With vdW-DF2, we obtain for In$_2$CO (#166) (+0.8% (0001) biaxial strain) a N(E) within ~0.2 eV of E$_F$ of 0.146 states/eV per atom. With r2SCAN+U shifted to the HSE06 gap, we obtain for Cu$_2$MgMn$_4$(PO$_4$)$_6$ (#1) a refractive index n (λ → ∞) of 1.81, an electronic part of the relative permittivity (ε$_{el}$) of 3.28, a real refractive index (589 nm) of 1.88, a birefringence Δn at long wavelengths of 0.146, a birefringence (λ = 589 nm) of 0.166 and an Abbe number of 13.